[r²SCAN] SrLaIr (space group P2_1/m): magnetic moment = 0.00 μB per formula unit
[r²SCAN+D4] Sc3C2 (space group P-3m1): magnetic moment = 0.00 μB/formula unit
[r²SCAN] Lu2RuO5 (space group Pnma): magnetic moment = 0.00 μB per formula unit
[r²SCAN+rVV10] NaSiB6 (space group Cmcm): net magnetisation = 0.00 μB per formula unit
[OFR2] FeRuAg2O8 (space group I-4) (remark: another spin order may be lower): net magnetisation = 1.54 μB per formula unit
[r²SCAN] monoclinic Ba2BiSbO6: total spin moment per formula unit = 0.00 μB
[TM] CoCu5 (space group P2/m) (remark: another spin order may be lower): M_tot per f.u. = 1.40 μB
[r²SCAN+rVV10] Nd5AlSe4 (space group I4/m) (remark: 4f moments left out): net moment = 0.00 μB/formula unit